Computed values

Calculations on Ce3NaRb3S8 (space group R-3m, rhombohedral) with r2SCAN+rVV10 shifted to the HSE06 gap yield a n_⊥c (λ = 589 nm) of 3.02 and a n_c(589 nm) of 2.33.
Calculations on SnGeSe2 (space group P21/m, monoclinic) with r2SCAN+rVV10 shifted to the HSE06 gap yield a principal refractive index at 589 nm (22° from a) of 4.36, a refractive index n along [010] at λ = 589 nm of 4.98 and a n (λ = 589 nm, E at 22° to c) of 5.17.
With r2SCAN+rVV10 shifted to the HSE06 gap, we obtain for potassium tritelluride (space group Pnma, orthorhombic) an a-axis refractive index at 589 nm of 5.80, a refractive index n along [010] at λ = 589 nm of 2.07 and a n_c(589 nm) of 3.93.
With r2SCAN+U shifted to the HSE06 gap, we obtain for V2O3F3 (space group P1, triclinic) an index of refraction at 589 nm for light polarized almost perpendicular to the ac-plane of 1.72, a n (λ = 589 nm, E at 38° to c) of 2.20 and a principal refractive index at 589 nm (40° from a) of 2.46.
Calculations on Tm(OH)2Cl (space group Pnma) with r2SCAN+rVV10 shifted to the HSE06 gap yield an a-axis refractive index at 589 nm of 1.84, a refractive index n along [010] at λ = 589 nm of 1.84 and a n_c(589 nm) of 1.79.
Calculations on NASICON-type NaSn2P3O12 (space group R-3, rhombohedral) with r2SCAN shifted to the HSE06 gap yield a n_⊥c (λ = 589 nm) of 1.61 and a n_c(589 nm) of 1.62.
Calculations on Bi3SBr7 (space group P3m1, trigonal) with r2SCAN+rVV10 shifted to the HSE06 gap yield a n_⊥c (λ = 589 nm) of 2.62 and a n_c(589 nm) of 2.50.